- PbGe3 (space group P-4m2, no. 115): r2SCAN+rVV10 median-to-maximum ratio of the plasma frequencies along the three principal axes 1, solar absorptance of a flat surface 54 %, daylight transmittance at a film thickness of 10 nm 29 %, localised surface plasmon Q factor (−ε1/ε2) for 1550 nm light 0.00, reflectivity at 1550 nm 51 %, reflectance difference between polarizations at 1550 nm 4 points
- Mo2VTi2 (space group R-3m, no. 166): r2SCAN+rVV10 median-to-maximum ratio of the plasma frequencies along the three principal axes 0.95, solar absorptance of a flat surface 35 %, daylight transmittance at a film thickness of 10 nm 16 %, localised surface plasmon Q factor (−ε1/ε2) for 633 nm light 0.04, reflectivity at 633 nm 59 %, reflectance difference between polarizations at 633 nm 3 points
- SnNiSc (space group Pnma, no. 62): DFT-r2SCAN median-to-maximum ratio of the plasma frequencies along the three principal axes 0.83, solar absorptance of a flat surface 49 %, daylight transmittance at a film thickness of 10 nm 29 %, localised surface plasmon Q factor (−ε1/ε2) for 633 nm light 0.00, reflectivity at 633 nm 47 %, reflectance difference between polarizations at 633 nm 10 points
- PbCdCa (space group P-62m, no. 189): DFT-r2SCAN median-to-maximum ratio of the plasma frequencies along the three principal axes 1, solar absorptance of a flat surface 42 %, daylight transmittance at a film thickness of 10 nm 16 %, localised surface plasmon Q factor (−ε1/ε2) for 300 nm light 1.0065, reflectivity at 300 nm 63 %, reflectance difference between polarizations at 300 nm 8 points
- α-Ta2C (space group P-3m1): DFT-r2SCAN median-to-maximum ratio of the plasma frequencies along the three principal axes 0.91, solar absorptance of a flat surface 46 %, daylight transmittance at a film thickness of 10 nm 24 %, localised surface plasmon Q factor (−ε1/ε2) for 633 nm light 0.00, reflectivity at 633 nm 50 %, reflectance difference between polarizations at 633 nm 2 points
- Mg5Zn6 (space group Cmmm): DFT-r2SCAN median-to-maximum ratio of the plasma frequencies along the three principal axes 0.99, solar absorptance of a flat surface 20 %, daylight transmittance at a film thickness of 10 nm 10.8 %, localised surface plasmon Q factor (−ε1/ε2) for 555 nm light 1.11, reflectivity at 555 nm 81 %, reflectance difference between polarizations at 555 nm 4 points